DFT results

Compound, Symmetry, Case, Theory, Remark, Result
B6 Cl1 K3 O10, R3m, at 600 kelvin, DFT-r2SCAN, -, cubic anharmonic force as a percentage of the harmonic force at classical thermal displacements 17; off-diagonal contribution to lattice thermal conductivity in percent 47
Cr2 Ir3 Zn1, P4/mmm, 193Ir Mössbauer effect, DFT-r2SCAN, -, site-averaged isomer shift δ_IS (rel. to Ir metal) 0.71 mm/s
As1 Li1 Sr1, P6̄m2, -, DFT-PBEsol, without LO-TO splitting, highest-frequency Γ mode without LO–TO splitting 408 1/cm
As2 Ba4 S1, I4̄2d, -, r²SCAN+rVV10 and r²SCAN, signs depend on the cell's orientation, piezoelectric stress constant (e14) 0.01 C/m2; piezoelectric stress constant (e36) 0.27 C/m2
Ge1 Mn2 Se4, I4̄2m, "(101) slab, 5.1 Å thick film", DFT-r2SCAN, not the ground state, CBM depth below vacuum 4.52 eV
Gd2 Ni2 Sn1, Cmmm, -, DFT-r2SCAN, -, mean Bader charge on gadolinium atoms 1.41 e; mean Bader charge on nickel atoms -0.93 e; mean Bader charge on tin atoms -0.96 e
VPt4Pd2, C2/m, "(100) surface, 8.6 Å film", DFT-PBEsol, -, surface formation energy 2.33 J/m2
Ba2 Bi1 O6 Sb1, R3̄, "N_O, defect formation energy minimized over growth conditions", r²SCAN with HSE06 band edges, -, defect formation energy with E_F halfway between the VBM and CBM 2.77 eV